{"compound": "Rb2SrMnI6", "space_group": "R-3, no. 148", "method": "r²SCAN+U+rVV10", "distance to the next valence band of its spin [eV]": 0.00}
{"compound": "Na2CaIrCl8", "space_group": "P2/m, no. 10", "method": "r²SCAN+rVV10", "distance to the next valence band of its spin [eV]": 0.16}
{"compound": "Rb2NaCrCl6", "space_group": "Fm-3m, no. 225", "method": "r²SCAN+U+rVV10", "distance to the next valence band of its spin [eV]": 0.00}
{"compound": "Yb(SeO3)Cl", "space_group": "Pnma", "method": "r2SCAN", "distance to the next valence band of its spin [eV]": 0.00}
{"compound": "CaGd2O4", "space_group": "Fd-3m, no. 227", "method": "r2SCAN", "distance to the next valence band of its spin [eV]": 0.15}
{"compound": "YbGeF7", "space_group": "P21, no. 4", "method": "r2SCAN", "distance to the next valence band of its spin [eV]": 0.00, "distance to the valence top of the other spin [eV]": 0.94}
{"compound": "CsAuPuTe3", "space_group": "P21/m", "method": "r²SCAN+rVV10", "distance to the next valence band of its spin [eV]": 0.00}
{"compound": "Ag2Cr2SnS6", "space_group": "C2/m", "method": "r2SCAN", "distance to the next valence band of its spin [eV]": 0.00}
{"compound": "Sr2MnCrN4", "space_group": "Pmmn", "method": "r2SCAN", "distance to the next valence band of its spin [eV]": 0.08}
{"compound": "K2Li3FeO4", "space_group": "P21/c, no. 14", "method": "r²SCAN+U", "distance to the next valence band of its spin [eV]": 0.00}
{"compound": "NiAl2Br8", "space_group": "C2/c, no. 15", "method": "r²SCAN+U+rVV10", "distance to the next valence band of its spin [eV]": 0.01}
{"compound": "Ba4InReO8", "space_group": "Cmmm, no. 65", "method": "r2SCAN", "distance to the next valence band of its spin [eV]": 0.05}
{"compound": "CsCoBr4", "space_group": "I4122", "method": "r²SCAN+U+rVV10", "distance to the next valence band of its spin [eV]": 0.03}
{"compound": "K2Ru3O8", "space_group": "C2/m, no. 12", "method": "r2SCAN", "distance to the next valence band of its spin [eV]": 0.09}
{"compound": "NiFe5(PO4)6", "space_group": "P1, no. 1", "method": "r²SCAN+U", "distance to the next valence band of its spin [eV]": 0.00}
{"compound": "HgIn2UI6", "space_group": "P1, no. 1", "method": "r²SCAN+U", "distance to the next valence band of its spin [eV]": 0.02}
{"compound": "AgTa2O6", "space_group": "C2/m, no. 12", "method": "r2SCAN", "distance to the next valence band of its spin [eV]": 0.20}
{"compound": "Na4CeHo3S8", "space_group": "R-3m, no. 166", "method": "r2SCAN", "distance to the next valence band of its spin [eV]": 2.06, "distance to the valence top of the other spin [eV]": 2.04}
{"compound": "InCrF3", "space_group": "P-1, no. 2", "method": "r²SCAN+U+rVV10", "distance to the next valence band of its spin [eV]": 0.86}
{"compound": "CeMnInCl6", "space_group": "P-31c, no. 163", "method": "r²SCAN+U+rVV10", "distance to the next valence band of its spin [eV]": 0.00, "distance to the valence top of the other spin [eV]": 1.01}
{"compound": "K3UGe2O8", "space_group": "P-3m1, no. 164", "method": "r²SCAN+U", "distance to the next valence band of its spin [eV]": 0.00}
{"compound": "NiCrO3", "space_group": "P-1", "method": "r²SCAN+U", "distance to the next valence band of its spin [eV]": 0.19}
{"compound": "K2SrPuO4", "space_group": "P2/m, no. 10", "method": "r2SCAN", "distance to the next valence band of its spin [eV]": 0.13}
{"compound": "Ba2Mn2OSe2F2", "space_group": "I4/mmm, no. 139", "method": "r2SCAN", "distance to the next valence band of its spin [eV]": 0.00}